Crystal & Symmetry & Functional & Result \\
\hline
C14H8Br2 & P2_1 & r2SCAN+rVV10 & linear pressure coefficient of E_g -82.5 meV/GPa; calculated V(dE_g/dV) 1.02 eV; calculated a_V (lowest direct gap) 0.60 eV; bulk modulus under hydrostatic loading 12.3 GPa \\
CaYCuAu & Amm2 & r²SCAN & electronic density of states at the Fermi level N(E_F) 0.62 per eV per atom \\